Computed values

formula & symmetry & functional & remark & result \\
\hline
monoclinic BeGa$_{2}$SiN$_{4}$ & Pc, no. 7 & r²SCAN & - & cell volume V (Z = 4) 311.7 Å³ \\
BaTeSe2 & Pm & r²SCAN+rVV10 & - & cell volume 125.3 Å³; number of atoms in the cell 4 \\
cubic TlAs & F$\bar{4}$3m, no. 216 & r²SCAN & - & cell volume V (Z = 4) 246.1 Å³ \\
orthorhombic Ta$_{4}$CuNi$_{2}$ & Cmmm, no. 65 & HSE06 & - & unit cell volume 207.2 Å³; number of atoms in the cell 14 \\
LiInS2 & P-3m1 & HSE06 & - & volume of the unit cell 75.07 Å³; number of atoms in the cell 4 \\
tetragonal MgLaY & I4mm, no. 107 & PET-OMat-S (machine-learned potential) & - & volume of the unit cell 748.8 Å³; number of atoms in the cell 24 \\
cubic Cs$_{3}$Bi & Fm$\bar{3}$m, no. 225 & r²SCAN+D3(BJ) & - & unit cell volume 799.4 Å³; number of atoms in the cell 16 \\
orthorhombic ScCu$_{3}$Si$_{2}$ & Immm, no. 71 & r²SCAN & - & unit cell volume 337.7 Å³; number of formula units Z 4 \\
trigonal SiSSe & P3m1, no. 156 & PET-OMat-S+D3(BJ) (machine-learned potential) & - & cell volume V (Z = 1) 59.44 Å³; volume per atom 19.81 Å³ \\
rhombohedral TaGe$_{2}$Sb & R3m, no. 160 & PBEsol & - & volume of the conventional unit cell (hexagonal axes) 242.1 Å³; number of formula units Z 3 \\
orthorhombic ErTl$_{2}$ & Cmmm, no. 65 & r²SCAN & - & unit cell volume (12 atoms) 312.0 Å³ \\
orthorhombic ZrSPo & Pnma, no. 62 & rVV10 & - & unit cell volume 345.4 Å³; number of atoms in the cell 12; volume per atom 28.78 Å³ \\
tetragonal HfInN$_{2}$ & P4/mmm, no. 123 & AM05 & - & cell volume V (4 atoms) 48.72 Å³ \\
tetragonal Y$_{2}$ScInN$_{4}$ & I$\bar{4}$m2, no. 119 & MACE-MPA-0 (machine-learned potential) & - & cell volume V 216.1 Å³; number of formula units Z 2 \\
cubic perovskite KVF$_{3}$ & - & RPBE & not the ground state & cell volume V (Z = 1) 77.91 Å³ \\
monoclinic MgCd$_{2}$Sc$_{6}$Ga$_{3}$ & C2/m, no. 12 & r²SCAN & - & unit-cell volume 486.1 Å³; number of formula units Z 2; volume per atom 20.26 Å³ \\